First-principles data

r²SCAN gives orthorhombic ScCo5P2 (scandium cobalt phosphide) (space group Immm) a scandium electric field gradient (Vzz) of 1.95 ×10²¹ V/m², an asymmetry parameter of the electric field gradient at Sc of 0.11, a magnitude of CQ(Sc) of 10.4 MHz, a highest Sc NQR frequency of 2.22 MHz, a phosphorus electric field gradient (Vzz) of 2.63 ×10²¹ V/m² and an asymmetry parameter of the electric field gradient at P of 0.76.
r²SCAN predicts that orthorhombic AgCrSnS3 (silver chromium tin sulfide) (space group Cmcm) has a tin electric field gradient (Vzz) of -17.1 ×10²¹ V/m² and an asymmetry parameter of the electric field gradient at Sn of 0.00.
r2SCAN+rVV10 predicts that triclinic AlPSe2S2 (space group P1) has an aluminum electric field gradient (Vzz) of 1.16 ×10²¹ V/m², an asymmetry parameter of the electric field gradient at Al of 0.03, a magnitude of CQ(Al) of 4.13 MHz, a highest Al NQR frequency of 1.24 MHz, a phosphorus electric field gradient (Vzz) of 0.44 ×10²¹ V/m² and an asymmetry parameter of the electric field gradient at P of 0.86.
r2SCAN+U predicts that monoclinic Li2Cr(PO4)2 (space group Cc) has a chromium electric field gradient (Vzz) of -6.62 ×10²¹ V/m², an asymmetry parameter of the electric field gradient at Cr of 0.77, a magnitude of CQ(Cr) of 24.0 MHz and a highest Cr NQR frequency of 13.1 MHz.
r²SCAN predicts that orthorhombic BaAg6Zn6 intermetallic (space group Immm) has a barium electric field gradient (Vzz) of 4.66 ×10²¹ V/m², an asymmetry parameter of the electric field gradient at Ba of 0.23, a magnitude of CQ(Ba) of 26.6 MHz and a highest Ba NQR frequency of 13.4 MHz.
r2SCAN+rVV10 gives RbNa2CuS2 (space group I4/mmm) a rubidium electric field gradient (Vzz) of 2.82 ×10²¹ V/m², an asymmetry parameter of the electric field gradient at Rb of 0.00, a magnitude of CQ(Rb) of 9.12 MHz, a highest Rb NQR frequency of 4.56 MHz, a sodium electric field gradient (Vzz) of 0.38 ×10²¹ V/m² and an asymmetry parameter of the electric field gradient at Na of 0.01.
r²SCAN gives CaCu4Zn (space group F-43m) a calcium electric field gradient (Vzz) of 0.00 ×10²¹ V/m², a copper electric field gradient (Vzz) of -5.27 ×10²¹ V/m², an asymmetry parameter of the electric field gradient at Cu of 0.00, a magnitude of CQ(Cu) of 28.0 MHz, a highest Cu NQR frequency of 14.0 MHz and a zinc electric field gradient (Vzz) of 0.00 ×10²¹ V/m².
r2SCAN+U gives cubic Cu3MgCo4O12 (copper magnesium cobalt oxide) (space group Im-3) a copper electric field gradient (Vzz) of -12.3 ×10²¹ V/m², an asymmetry parameter of the electric field gradient at Cu of 0.28, a magnitude of CQ(Cu) of 65.2 MHz, a highest Cu NQR frequency of 33.0 MHz, a magnesium electric field gradient (Vzz) of 0.06 ×10²¹ V/m² and an asymmetry parameter of the electric field gradient at Mg of 0.10.
r²SCAN gives tetragonal FeRh4ZnAl2 intermetallic (space group P4/mmm) an iron electric field gradient (Vzz) of 1.00 ×10²¹ V/m², an asymmetry parameter of the electric field gradient at Fe of 0.00, a rhodium electric field gradient (Vzz) of 1.29 ×10²¹ V/m², an asymmetry parameter of the electric field gradient at Rh of 0.16, a zinc electric field gradient (Vzz) of -0.06 ×10²¹ V/m² and an asymmetry parameter of the electric field gradient at Zn of 0.00.
r²SCAN predicts that monoclinic La3ThPa2N6 (lanthanum thorium protactinium nitride) (space group C2/m) has a thorium electric field gradient (Vzz) of 41.3 ×10²¹ V/m², an asymmetry parameter of the electric field gradient at Th of 0.05, a magnitude of CQ(Th) of 3108 MHz and a highest Th NQR frequency of 932 MHz.
r²SCAN predicts that orthorhombic NiPdB (nickel palladium boride) (space group Fdd2) has a nickel electric field gradient (Vzz) of 1.64 ×10²¹ V/m², an asymmetry parameter of the electric field gradient at Ni of 0.65, a magnitude of CQ(Ni) of 6.42 MHz, a highest Ni NQR frequency of 3.43 MHz, a palladium electric field gradient (Vzz) of -3.59 ×10²¹ V/m² and an asymmetry parameter of the electric field gradient at Pd of 0.67.
r²SCAN gives LaNiIn (space group P-62m) a lanthanum electric field gradient (Vzz) of 6.39 ×10²¹ V/m², an asymmetry parameter of the electric field gradient at La of 0.00, a magnitude of CQ(La) of 31.8 MHz, a highest La NQR frequency of 6.82 MHz, an indium electric field gradient (Vzz) of 1.80 ×10²¹ V/m² and an asymmetry parameter of the electric field gradient at In of 0.01.
r²SCAN gives trigonal Ba6AgP (barium silver phosphide) (space group P-31c) a barium electric field gradient (Vzz) of -14.0 ×10²¹ V/m², a magnitude of CQ(Ba) of 79.6 MHz and a highest Ba NQR frequency of 39.9 MHz.
r²SCAN predicts that Ti5Sn3B (space group P63/mcm) has a tin electric field gradient (Vzz) of -15.4 ×10²¹ V/m², an asymmetry parameter of the electric field gradient at Sn of 0.60, a boron electric field gradient (Vzz) of 0.48 ×10²¹ V/m², an asymmetry parameter of the electric field gradient at B of 0.00, a magnitude of CQ(B) of 0.474 MHz and a highest B NQR frequency of 0.237 MHz.
r2SCAN+rVV10 predicts that monoclinic Cs2U2ZrSe6 (cesium uranium zirconium selenide) (space group C2/m) has a cesium electric field gradient (Vzz) of -11.6 ×10²¹ V/m², an asymmetry parameter of the electric field gradient at Cs of 0.11, a magnitude of CQ(Cs) of 0.959 MHz, a highest Cs NQR frequency of 0.205 MHz, a zirconium electric field gradient (Vzz) of -0.85 ×10²¹ V/m² and an asymmetry parameter of the electric field gradient at Zr of 0.58.
r2SCAN+U predicts that CrPaAsO6 (space group P-31c) has a chromium electric field gradient (Vzz) of 0.31 ×10²¹ V/m², an asymmetry parameter of the electric field gradient at Cr of 0.00, a magnitude of CQ(Cr) of 1.14 MHz, a highest Cr NQR frequency of 0.570 MHz, an arsenic electric field gradient (Vzz) of -0.39 ×10²¹ V/m² and an asymmetry parameter of the electric field gradient at As of 0.00.
r²SCAN gives trigonal YbRu2O6 (ytterbium ruthenium oxide) (space group P-31m) a ruthenium electric field gradient (Vzz) of -3.01 ×10²¹ V/m², an asymmetry parameter of the electric field gradient at Ru of 0.27, a magnitude of CQ(Ru) of 33.5 MHz, a highest Ru NQR frequency of 9.90 MHz, an oxygen electric field gradient (Vzz) of -6.11 ×10²¹ V/m² and an asymmetry parameter of the electric field gradient at O of 0.38.
r2SCAN+rVV10 gives Rb4KCe3Se8 (space group R-3m) a potassium electric field gradient (Vzz) of 1.25 ×10²¹ V/m², an asymmetry parameter of the electric field gradient at K of 0.00, a magnitude of CQ(K) of 1.83 MHz and a highest K NQR frequency of 0.913 MHz.
r²SCAN predicts that hexagonal MgAuAl intermetallic (space group P-62m) has a magnesium electric field gradient (Vzz) of 0.38 ×10²¹ V/m², a magnitude of CQ(Mg) of 1.83 MHz, a highest Mg NQR frequency of 0.542 MHz, an aluminum electric field gradient (Vzz) of -0.57 ×10²¹ V/m² and an asymmetry parameter of the electric field gradient at Al of 0.94.
r²SCAN gives Am2O2I (space group C2/m) an iodine electric field gradient (Vzz) of 6.70 ×10²¹ V/m², an asymmetry parameter of the electric field gradient at I of 0.42, a magnitude of CQ(I) of 112 MHz and a highest I NQR frequency of 32.4 MHz.
r²SCAN predicts that tetragonal Sr2RhPt3Sn4 intermetallic (space group P-4m2) has a strontium electric field gradient (Vzz) of 1.55 ×10²¹ V/m², an asymmetry parameter of the electric field gradient at Sr of 0.05, a magnitude of CQ(Sr) of 11.4 MHz, a highest Sr NQR frequency of 1.91 MHz and an asymmetry parameter of the electric field gradient at Rh of 0.00.
r²SCAN gives trigonal ZnPtSbO6 (space group P-31c) a zinc electric field gradient (Vzz) of 0.09 ×10²¹ V/m², an asymmetry parameter of the electric field gradient at Zn of 0.00, a magnitude of CQ(Zn) of 0.265 MHz, a highest Zn NQR frequency of 0.080 MHz, an antimony electric field gradient (Vzz) of 7.61 ×10²¹ V/m² and an asymmetry parameter of the electric field gradient at Sb of 0.00.
r2SCAN+U gives LiCr(PO4)(OH) (space group P-1) a lithium electric field gradient (Vzz) of 0.125 ×10²¹ V/m², an asymmetry parameter of the electric field gradient at Li of 0.70, a magnitude of CQ(Li) of 0.121 MHz, a highest Li NQR frequency of 0.065 MHz, a hydrogen electric field gradient (Vzz) of 3.56 ×10²¹ V/m² and an asymmetry parameter of the electric field gradient at H of 0.08.
r²SCAN predicts that monoclinic V4W3Cr2 intermetallic (space group C2/m) has a chromium electric field gradient (Vzz) of 0.67 ×10²¹ V/m², an asymmetry parameter of the electric field gradient at Cr of 0.37, a magnitude of CQ(Cr) of 2.44 MHz and a highest Cr NQR frequency of 1.25 MHz.